Calculated properties

formula	space group	method	result
Nb2CBi2	P-3m1, No. 164	r2SCAN meta-GGA	cell volume 106.2 Å³; number of atoms in the cell 5
C7H3F2As	P2_1/m, No. 11	rVV10	cell volume 340.1 Å³; number of atoms in the cell 26
Sn4ZnSe2Te3	R3m, No. 160	GGA-PBEsol	cell volume (hexagonal axes) 823.3 Å³; number of atoms in the cell 30
Ti2MoCo6Al3	P4/mmm, No. 123	GGA-PBEsol	cell volume (Z = 1) 143.3 Å³; volume per atom 11.94 Å³
Pt2ZnCu5	I4/mmm, No. 139	r2SCAN+SOC	cell volume 202.5 Å³; number of atoms in the cell 16
Na3InCl6	Cmcm, No. 63	r2SCAN+rVV10	cell volume 1036 Å³; number of atoms in the cell 40; volume per atom 25.89 Å³
tetragonal ZrO2	-	GGA-PBEsol	cell volume (6 atoms) 66.59 Å³
Tb2O2Se	P-3m1	r2SCAN+rVV10	cell volume 86.60 Å³; number of formula units Z 1
Sr2HfPbO6	P4/mmm, No. 123	SevenNet-0 (machine-learned potential)	cell volume (10 atoms) 149.0 Å³
Nb2Re2S7Te	Pm, No. 6	HSE06+D3(BJ)	cell volume 214.1 Å³; number of formula units Z 1; volume per atom 17.84 Å³
CoIrSb2O8	P-1, No. 2	PET-OMat-S (machine-learned potential)	cell volume (Z = 1) 141.3 Å³; volume per atom 11.77 Å³
ScBe12	I4/mmm, No. 139	GGA-PBE	cell volume 234.3 Å³; number of formula units Z 2